* Ga$_{2}$AgTi in No. 123, on the lattice of ZrAgGa2: PBEsol (remark: without LO-TO splitting) highest optical phonon frequency at Γ 206 cm^-1
* As$_{2}$TeSe$_{2}$ in No. 160: r²SCAN+rVV10 (remark: without LO-TO splitting) highest optical phonon frequency at Γ 236 cm^-1